With LDA, we obtain for Ta2V2AlSn (space group #12) a density of states within about 0.4 eV of the Fermi level of 0.849 states/eV per atom.

Calculations on CaFe3Al9 (space group #12) with r²SCAN yield a magnetisation of 0.30 T and a spin polarisation at Fermi level of -16 %.

With r²SCAN, we obtain for LaCo3O6 (space group #12) a density of 5.92 g/cm³, an energy above competing phases of -11 meV/atom and a cohesive energy of 5.47 eV/atom.

With r²SCAN+rVV10, we obtain for rhombohedral Ti8C5(01-12) on a tetragonal Sr3Ti2O7(001) substrate (remark: this method failed a lab check: work of separation) a work of separation of 1.26 J/m².

With r²SCAN, we obtain for a neutral O vacancy defect in Pr3UO6Cl3 (space group #176) (under oxygen-rich conditions) a unrelaxed formation energy of 5.27 eV and a change of net moment without 4f moments of 2 μB.

With r²SCAN shifted to the HSE06 gap, we obtain for Rb2PbMgF6 (space group #225) an onset of direct absorption at 10 per μm of 6.77 eV, a direct absorption at 589 nm of 0.00 per μm and an efficiency of an ideal solar cell 0.5 μm thick by direct absorption of 0.0 %.

With r²SCAN, we obtain for Sr8In2Sn (space group #71) a calculated band gap of 0.0 eV.

Calculations on PtAu2F6 (space group #14) with r²SCAN with spin–orbit coupling (remark: The undoped crystal's own electrons and holes change the coefficient by 10 μV/K or more up to 10¹⁹ per cm³ at 600 K and up to 10²⁰ at 900 K, and the second set's often at heavier doping and lower temperature too. Those values hang on the gap, and on giving electrons and holes the same relaxation time. r2SCAN usually makes a gap too narrow. HSE06 gives these bands a gap of 1.52 eV) yield a undoped conductivity over relaxation time (best conducting, 300 K) of 5.1e-05 ×10¹⁸ per Ω m s, a undoped conductivity over relaxation time (best conducting, 600 K) of 0.071 ×10¹⁸ per Ω m s, a undoped conductivity over relaxation time (best conducting, 900 K) of 0.97 ×10¹⁸ per Ω m s, a undoped conductivity over relaxation time (second, 300 K) of 1.7e-05 ×10¹⁸ per Ω m s, a undoped conductivity over relaxation time (second, 600 K) of 0.018 ×10¹⁸ per Ω m s and a undoped conductivity over relaxation time (second, 900 K) of 0.21 ×10¹⁸ per Ω m s.